Computed values

When double perovskite Ca3WO6 is calculated with r²SCAN+rVV10, the conventional cell volume is 254.2 Å³ and the number of atoms in the cell is 20. When hexagonal SrAg5 (P6/mmm) is calculated with vdW-DF2, the conventional cell volume (6 atoms) is 147.2 Å³ and the volume per atom is 24.54 Å³. We ran PET-OMat-S (machine-learned potential) on tetragonal Fe4Co3Pd (P4/mmm) and found that its conventional cell volume is 97.28 Å³ and its number of atoms in the cell is 8. We ran DFT-r2SCAN on tetragonal BaSrCa2 (P4mm) and found that its conventional cell volume is 207.9 Å³ and its number of formula units Z is 1. We ran DFT-PBE on orthorhombic Nb4O5 (Cmmm) and found that its conventional cell volume is 225.0 Å³, its number of atoms in the cell is 18 and its volume per atom is 12.50 Å³. We ran vdW-DF-cx on Ca3MgS2O2 (Cmmm) and found that its conventional cell volume (16 atoms) is 285.2 Å³. We ran DFT-PBEsol on cubic Zr6AuAg (Pm-3) and found that its conventional cell volume is 163.2 Å³ and its number of formula units Z is 1. We ran DFT-r2SCAN on Hf2CdB3 (P-3m1) and found that its conventional cell volume is 153.1 Å³, its number of formula units Z is 2 and its volume per atom is 12.76 Å³. We ran DFT-r2SCAN on antifluorite Rb2S and found that its conventional cell volume (Z = 4) is 469.1 Å³. When L10 TiAl is calculated with PET-OMAD-S (machine-learned potential), the conventional cell volume (Z = 1) is 31.55 Å³ and the volume per atom is 15.77 Å³. When orthorhombic MnFePtNi5 (Imma) is calculated with DFT-PBE, the conventional cell volume is 382.9 Å³ and the number of formula units Z is 4. We ran PET-OMat-S (machine-learned potential) on GaAlSb2 (R3m) and found that its conventional cell volume (hexagonal axes) is 361.6 Å³, its number of formula units Z is 3 and its volume per atom is 30.14 Å³. When GeHf3O8 (Cmmm) is calculated with rev-vdW-DF2, the conventional cell volume (24 atoms) is 281.0 Å³. We ran r²SCAN+rVV10 on ZrNbMo (P4/nmm) and found that its conventional cell volume is 111.5 Å³ and its number of atoms in the cell is 6. When monoclinic Ba2Bi2O5 (P21/c) is calculated with DFT-PBE, the conventional cell volume (Z = 2) is 359.4 Å³. When rhombohedral GaTe (R3m) is calculated with PBE+D3(BJ), the conventional cell volume (hexagonal axes) is 357.3 Å³, the number of atoms in the cell is 12 and the volume per atom is 29.78 Å³. We ran DFT-r2SCAN on rhombohedral Ag4InP10 (R3m) and found that its conventional cell volume (hexagonal axes, 45 atoms) is 908.6 Å³ and its volume per atom is 20.19 Å³. We ran DFT-r2SCAN on orthorhombic Hf2Nb2CN2 (Imm2) and found that its conventional cell volume (14 atoms) is 180.0 Å³ and its volume per atom is 12.85 Å³. We ran DFT-r2SCAN on cubic CrAsSe (P213) and found that its conventional cell volume (12 atoms) is 229.9 Å³. We ran DFT-HSE06 on monoclinic Pt4AgPdSi2 (Cm) and found that its conventional cell volume is 240.7 Å³, its number of atoms in the cell is 16 and its volume per atom is 15.05 Å³. When orthorhombic Ru2PtAgAl6 (Amm2) is calculated with DFT-HSE06, the conventional cell volume is 284.5 Å³ and the number of formula units Z is 2. We ran r²SCAN+rVV10 on tetragonal Cs2HfCl5F (I4mm) and found that its conventional cell volume is 531.5 Å³ and its number of formula units Z is 2. When tetragonal Co2CuAl (I4/mmm) is calculated with DFT-PBEsol, the conventional cell volume (8 atoms) is 89.67 Å³ and the volume per atom is 11.21 Å³. When MgZnSnO4 (Imma) is calculated with SevenNet-0 (machine-learned potential), the conventional cell volume (28 atoms) is 341.0 Å³ and the volume per atom is 12.18 Å³.